DFT results

Compound, Space group, Method, Result
As4BeGe2Mg, "I-42m, #121", DFT-PBEsol, volume of the conventional unit cell (16 atoms) 350.8 Å³
CdPb3S2Se2, "R-3m, #166", DFT-PBEsol, volume of the conventional unit cell (hexagonal axes) 609.1 Å³; number of formula units Z 3
CaB3O4(OH)3·H2O, P21, DFT-r2SCAN, volume of the conventional unit cell (Z = 4) 555.6 Å³; volume per atom 8.170 Å³
CaF9Mg2Rb3, "P-3m1, #164", DFT-r2SCAN, volume of the conventional unit cell (15 atoms) 218.8 Å³
SeTeZn2, "P3m1, #156", DFT-PBEsol, volume of the conventional unit cell 100.4 Å³; number of formula units Z 1
Ba3Lu4O9, R32, DFT-PBE, volume of the conventional unit cell (hexagonal axes) 793.9 Å³; number of formula units Z 3; volume per atom 16.54 Å³
hexagonal Gd2O2S, P-3m1, DFT-PBEsol, volume of the conventional unit cell (5 atoms) 83.36 Å³
AuCdSb, "P4/nmm, #129", DFT (LDA), volume of the conventional unit cell 142.8 Å³; number of atoms in the cell 6